DFT results

- W6RuC7 (space group P-6m2), species: Ni, start: crystal: GGA-PBEsol mass of Ni taken up in step 1 relative to initial sample mass 109.4 %